First-principles data

With r2SCAN, we obtain for CuPtTi2 (P4/mmm, #123) a calculated band gap of 0.00 eV.
Calculations on HfTiCN (C2/m, #12) with HSE06 yield a calculated band gap of 0.00 eV.
Calculations on IrGdSr2O6 (C2/m, #12) with HSE06 yield a calculated band gap of 0.77 eV.
With HSE06, we obtain for LaSnO (P4/nmm) a calculated band gap of 0.00 eV.